Within r²SCAN+rVV10, MoSe₄Te₄W₃ in P3m1 is found to have an electric field gradient Vzz at Mo of -8.59 ×10²¹ V/m², an EFG asymmetry parameter η at the Mo site of 0.00, a magnitude of the Mo quadrupole coupling constant of 4.57 MHz and a Mo NQR frequency ν_NQR (highest line) of 1.37 MHz.
Zr2Mn2In in Cmmm was studied in r²SCAN, where its electric field gradient Vzz at Zr equals -3.01 ×10²¹ V/m², its EFG asymmetry parameter η at the Zr site equals 0.32, its magnitude of the Zr quadrupole coupling constant equals 12.8 MHz, its Zr NQR frequency ν_NQR (highest line) equals 3.76 MHz, its electric field gradient Vzz at Mn equals 3.52 ×10²¹ V/m² and its EFG asymmetry parameter η at the Mn site equals 0.91.